Calculated properties

magnesium chromium phosphide (MgCr6P4) (No. 187), (0001) face, outermost layer Cr3P3, subsurface MgCr3P and, on the other side, outermost layer MgCr3P, subsurface Cr3P3; DFT-r2SCAN; avg. surface energy γs: 1.74 J/m2; average tensile surface stress (τ11 + τ22)/2: -0.7 N/m
aluminum iridium oxide (AlIrO4) (No. 65), (110) face, outermost layer a half-occupied layer of O, subsurface Al and, on the other side, outermost layer a half-occupied layer of O, subsurface O and Ir; DFT-r2SCAN; avg. surface energy γs: 1.97 J/m2; average tensile surface stress (τ11 + τ22)/2: -0.6 N/m
magnesium nickel silicide (Mg2Ni3Si) (No. 166), (10-11) face, outermost layer Mg, subsurface Ni and, on the other side, outermost layer Ni2Si, subsurface Mg; DFT-r2SCAN; avg. surface energy γs: 1.89 J/m2; average tensile surface stress (τ11 + τ22)/2: 1.0 N/m
Ti-Mn-Cu compound Ti3Mn2Cu (No. 123), (100) face, outermost layer 3 Ti, subsurface Mn2Cu and, on the other side, outermost layer Mn2Cu, subsurface 3 Ti; DFT-r2SCAN; avg. surface energy γs: 1.84 J/m2; average tensile surface stress (τ11 + τ22)/2: 2.2 N/m